{"compound": "monoclinic SnSiO4", "space_group": "#4", "method": "PBEsol", "conventional cell volume [Å³]": 176.3, "number of formula units Z": 2}
{"compound": "rhombohedral InGa4Sb2As3", "space_group": "#160", "method": "r2SCAN", "conventional cell volume (hexagonal axes) [Å³]": 790.8, "number of formula units Z": 3}
{"compound": "Cd2Nb2O7", "space_group": "Fd-3m", "method": "MACE-MPA-0 (machine-learned potential)", "conventional cell volume (88 atoms) [Å³]": 1183}
{"compound": "rhombohedral Y6PoO12", "space_group": "#148", "method": "r2SCAN", "conventional cell volume (hexagonal axes, Z = 3) [Å³]": 794.6}
{"compound": "rhombohedral TlGaF6", "space_group": "#148", "method": "r²SCAN+D3(BJ)-ATM", "conventional cell volume (hexagonal axes, 24 atoms) [Å³]": 314.6, "volume per atom [Å³]": 13.11}
{"compound": "rhombohedral InB4P5", "space_group": "#160", "method": "r²SCAN+SOC", "conventional cell volume (hexagonal axes) [Å³]": 430.2, "number of formula units Z": 3}
{"compound": "luzonite AlGa3As4", "space_group": "P-43m", "method": "PW91", "conventional cell volume [Å³]": 190.3, "number of formula units Z": 1, "volume per atom [Å³]": 23.79}
{"compound": "La6Sn2ON", "space_group": "Fm-3m", "method": "HSE12s", "conventional cell volume [Å³]": 1047, "number of atoms in the cell": 40, "volume per atom [Å³]": 26.17}